monoclinic Ba$_{2}$Ga$_{2}$Ge$_{2}$P in C2/m
functional: r²SCAN
conventional cell volume: 357.8 Å³
number of formula units Z: 2
volume per atom: 25.56 Å³